crystal  case  functional  Sommerfeld coefficient γ [mJ/(mol K²)]
orthorhombic barium vanadium sulfide (BaVS3)  (010) surface, 5.7 Å slab  PBEsol+DMFT  29.225